DFT results

crystal  space group  case  theory  remark  result
Fe7Ni2  P-3m1  -  r²SCAN  -  cell parameter a 4.035 Å; c-axis lattice parameter 7.402 Å; crystal density 8.086 g/cc; mean nearest-neighbour (NN) spacing 2.460 Å; shortest interatomic distance 2.450 Å
ScPtF6  P-1  -  HSE  -  theoretical band gap Eg 3.19 eV
NiZrSi2  Cmcm  (001) surface, 9.6 Å thick layer  HSE  doubtful: it includes the strain energy of another functional's geometry  surface energy σ 1.63 J/m2
Li2B2Se5  C2/c  -  r²SCAN  -  m*_DOS (electrons) 1.0 m0; electron effective density of states (Nc) at 300 K 2.6e+19 cm⁻³; spacing of the two lowest CBs 0.34 eV; hole mass 0.99 m0; valence-band density-of-states effective mass 1.1 m0; hole effective density of states (Nv) at 300 K 2.8e+19 cm⁻³